Q: What does r2SCAN give for Mn1 Pd3 Zn12 in P4/mmm, no. 123?
A: The net moment is 0.21 μB per atom.

Q: What does PBEsol + SOC give for In2 Pt1 Sr1 in Cmcm, no. 63?
A: The resistivity at 300 K is 23.0 μΩ cm.

Task: estimate the r2SCAN+D3(BJ)-ATM result for Se substituting for S (next to 1 Ag, 2 Y and 1 Zr) in YAgZrS4 in Imma (1 in 16).
Answer: substitution energy 0.52 eV

Q: What does HSE06 give for amorphous Si52Ta31Y17 oxide (remark: a learned potential made the glass)?
A: The calculated gap with tail states is 5.230 eV.

Q: What does r2SCAN+rVV10 give for VB2(10-12) [P6/mmm] grown on BN(110) [F-43m] (remark: this method failed a lab check: work of separation)?
A: The work of separation is 1.78 J/m².

Q: What does rev-vdW-DF2 give for Rh2 Sn1 V1 in I4/mmm, no. 139?
A: The net moment is 0.30 μB per atom.

Task: estimate the r2SCAN+rVV10 shifted to the HSE06 gap result for Br8 Cs1 Hg2 V1 in P-1, no. 2.
Answer: calculated onset above band gap 0.75 eV, onset of direct absorption at 10 per μm 3.85 eV, direct absorption at 589 nm 0.00 per μm and efficiency of an ideal solar cell 0.5 μm thick by direct absorption 3.7 %

Q: What does r2SCAN give for CrCo3S4 in P-43m (-1% biaxial strain in the (001) plane) (remark: doubtful: the average over energy may be far from the value at the Fermi level itself, and can even change the other way)?
A: The density of states within about 0.2 eV of the Fermi level is 0.810 states/eV per atom.